Calculated properties

Q: What does DFT (r2SCAN) give for monoclinic iron monogermanide?
A: The unit cell volume is 226.9 Å³ and the number of atoms in the cell is 16.

Task: estimate the OFR2 result for TaZn2Al in P4/mmm.
Answer: unit cell volume (4 atoms) 58.95 Å³

Q: What does AM05 give for ZnLa2 in P4/mmm?
A: The unit cell volume is 170.2 Å³ and the number of formula units Z is 2.

Task: estimate the DFT (PBEsol) result for Ag3CuF8 in R-3m.
Answer: unit cell volume (hexagonal axes) 449.7 Å³, number of formula units Z 3 and volume per atom 12.49 Å³

Q: What does r2SCAN+D3(BJ) give for MgAgGaSe3 in Cm?
A: The unit cell volume is 299.8 Å³ and the number of formula units Z is 2.

Task: estimate the rMS-RPBEl result for Y2PtZn in P4/mmm.
Answer: unit cell volume (4 atoms) 88.22 Å³

Task: estimate the hybrid DFT (HSE06) result for Y3Li4Ge4 in Immm.
Answer: unit cell volume (22 atoms) 411.1 Å³

Task: estimate the DFT (r2SCAN) result for L21 Co2VSn.
Answer: unit cell volume 213.3 Å³, number of formula units Z 4 and volume per atom 13.33 Å³

Task: estimate the HSE06+D3 result for SbAsSe4 in P-1.
Answer: unit cell volume (12 atoms) 348.1 Å³

Q: What does SevenNet-0 (machine-learned potential) give for BaPbSn2O6 in I-42m?
A: The unit cell volume (Z = 2) is 287.3 Å³.

Q: What does DFT (r2SCAN) give for YCu2GeP in I4mm?
A: The unit cell volume (Z = 2) is 159.3 Å³.

Q: What does DFT (PBE) give for orthorhombic strontium tin oxide in Pnma?
A: The unit cell volume is 273.6 Å³, the number of atoms in the cell is 20 and the volume per atom is 13.68 Å³.

Q: What does DFT (r2SCAN) give for Cs5BiCrO3 in P2_1/m?
A: The unit cell volume (Z = 2) is 751.6 Å³ and the volume per atom is 37.58 Å³.

Q: What does DFT (r2SCAN) give for NaInRuH6 in P312?
A: The unit cell volume (9 atoms) is 100.7 Å³.

Task: estimate the DFT (r2SCAN) result for VTaAl6 in P4/mmm.
Answer: unit cell volume (Z = 1) 120.5 Å³ and volume per atom 15.06 Å³

Task: estimate the AM05 result for Mg3Zn2S4Te in P1.
Answer: unit cell volume (10 atoms) 230.5 Å³

Q: What does r2SCAN+rVV10 give for CuInSnS4 in Imma?
A: The unit cell volume (28 atoms) is 574.3 Å³ and the volume per atom is 20.51 Å³.

Q: What does PBEsol+D3(BJ) give for Cs3RbCu2P2 in Pm?
A: The unit cell volume is 225.1 Å³ and the number of formula units Z is 1.

Q: What does LDA+U give for palladium(IV) oxide in P-3m1?
A: The unit cell volume (Z = 1) is 31.63 Å³ and the volume per atom is 10.54 Å³.

Q: What does DFT (r2SCAN) give for Cs2SrCaF6 in P4/mmm?
A: The unit cell volume is 200.5 Å³ and the number of formula units Z is 1.

Q: What does r2SCAN+rVV10 give for Hg2Br3I in Cm?
A: The unit cell volume is 405.3 Å³, the number of formula units Z is 2 and the volume per atom is 33.77 Å³.

Task: estimate the DFT (PBEsol) result for Mg6S4SeTe in P3m1.
Answer: unit cell volume (Z = 1) 296.1 Å³ and volume per atom 24.68 Å³

Q: What does DFT (r2SCAN) give for Cs2RbYI6 in Fm-3m?
A: The unit cell volume is 2152 Å³ and the number of formula units Z is 4.

Task: estimate the MACE-MPA-0 (machine-learned potential) result for ScCa2TaO6 in Fm-3m.
Answer: unit cell volume 527.9 Å³, number of formula units Z 4 and volume per atom 13.20 Å³